O13P4Sb2 (C2/c, monoclinic); r2SCAN+rVV10; E_exf 30.0 meV Å⁻²; energy of exfoliation 63 meV per atom; interlayer binding energy without relaxation of the isolated layer 36.0 meV Å⁻²
LaPS4 (P21/m, monoclinic); HSE06; computed Eg 2.42 eV
CrS3Sm(001) slab (Pnma, orthorhombic), S-terminated, with Sm beneath, from the bulk band edges; r²SCAN (remark: 4f levels left out); surface ionization energy 5.10 eV
SSiZr (P4/nmm, tetragonal); r²SCAN; ħω_ph at 50% of cumulative ρ(77 K) 24 meV
MgFe2O4 (R-3m); r²SCAN; crystallographic density Dx 4.23 g/cc; decomposition energy ΔEd (compound minus competing phases) 97 meV per atom; cohesive energy (E_coh) 5.18 eV/atom; vs experimental value: MgFe2O4 (Fd-3m): density = 4.48 g/cm³ (293 K)
Sn2MoS2Se4 (P-3m1); r2SCAN+rVV10 (remark: without LO-TO splitting); highest phonon wavenumber at q = 0 (without LO–TO splitting) 288 1/cm
ClErO3Se (Pnma, orthorhombic); r²SCAN; single-crystal elastic constant C44 22.6 GPa; single-crystal elastic constant C55 41.6 GPa; single-crystal elastic constant C66 6.9 GPa
BaCuLaSeTe2 (Cmcm, orthorhombic); r2SCAN + spin-orbit coupling (remark: The undoped crystal's own electrons and holes change the coefficient by 10 μV/K or more up to 10¹⁸ per cm³ at 900 K, and the second set's often at heavier doping and lower temperature too. Those values hang on the gap, and on giving electrons and holes the same relaxation time. r2SCAN usually makes a gap too narrow. HSE06 gives these bands a gap of 1.22 eV); intrinsic carrier density at 600 K 6e+15 cm^-3; intrinsic carrier density at 900 K 2.5e+17 cm^-3